DFT results

At the r²SCAN level, Sc$_{3}$NiPd$_{2}$Al$_{3}$ (space group P$\bar{6}$2m) shows a total magnetic moment of 0.00 μB per formula unit.